Calculated properties

- BaSrAsI (space group R3m, #160), biaxial ε_∥ = -0.8%, (112̄0) plane: HSE06 perpendicular strain ε_⊥ along the (112̄0) normal 0.496 %